Within DFT (r2SCAN), W5Mo7 [P2/m] is found to have a ħω_p (r²SCAN) of 7.74 eV, a r2SCAN resistivity of a square wire of width 8 nm at 300 K of 12.5 μΩ cm, a phonon-limited resistivity at 77 K from the Ziman formula (r2SCAN) of 0.67 μΩ cm, a r2SCAN Drude scattering time τ at 300 K of 14.1 fs, a r2SCAN relative temperature coefficient of the electron-phonon resistivity, d(ln ρ)/dT, at 300 K of 0.378 % per K and a resistivity ratio of the least conductive to the most conductive direction at the r2SCAN level of 1.02.

Within DFT (r2SCAN), Ti₄B₂C₂O [P6̄m2] is found to have a ħω_p (r²SCAN) of 2.87 eV, a r2SCAN resistivity of a square wire of width 8 nm at 300 K of 41.5 μΩ cm, a resistivity due to phonon scattering at 77 K, calculated with Ziman's formula of 1.11 μΩ cm, a r2SCAN Drude scattering time τ at 300 K of 23.7 fs, a r2SCAN relative temperature coefficient of the electron-phonon resistivity, d(ln ρ)/dT, at 300 K of 0.484 % per K and a resistivity ratio of the least conductive to the most conductive direction at the r2SCAN level of 2.24.